Simulation summary

Crystal & Symmetry & Method & Remark & Result \\
\hline
CrHf$_4$N$_4$ & I4/m & PBEsol & - & total spin moment 0.17 μB per formula unit \\
TaNCl & Pmmn & r2SCAN+rVV10 & - & magnetic moment 0.00 μB per formula unit \\
Heusler GaCo$_2$Mn & Fm$\bar{3}$m & PBEsol & - & total spin moment per formula unit 4.07 μB \\
Cr3SnN & Pm-3m & r2SCAN+SOC & - & magnetic moment per formula unit 0.00 μB \\
ZnBe$_3$CuSc & P$\bar{6}$m2 & r2SCAN & - & net magnetic moment 0.00 μB per formula unit \\
ThSiO$_4$ & P2$_1$/c & r2SCAN & - & magnetic moment 0.00 μB per formula unit \\
Sc3P2 & Pnma & PBEsol & - & net magnetic moment 0.00 μB per formula unit \\
Mo$_2$Sc$_3$Bi$_3$Se$_{13}$ & P312 & HSE06+D3 & - & magnetic moment per formula unit 0.00 μB \\
NiCoF$_6$ & P4$_2$nm & PBE+U & another spin order may be lower & magnetic moment 3.00 μB per formula unit \\
CoZr$_2$ & I4/mmm & LDA & - & total magnetic moment per formula unit 0.00 μB \\
HfTaTc & Cmcm & PBEsol & - & total spin moment 0.00 μB/formula unit \\
Hg3Mn3Se4Te2 & P3m1 & HLE17 & not the ground state & magnetic moment 14.99 μB/formula unit \\
Ni$_2$PtFe & I$\bar{4}$m2 & r2SCAN & - & net moment per formula unit 4.97 μB \\
SnZnO & P3m1 & r2SCAN+rVV10 & - & total spin moment 0.00 μB per formula unit \\
InCsB$_2$N$_2$ & P$\bar{6}$m2 & r2SCAN+rVV10 & - & magnetic moment 0.00 μB/formula unit \\
hexagonal WVS4 & P-6m2 & PBE+D3(BJ) & another spin order may be lower & magnetic moment per formula unit 0.73 μB \\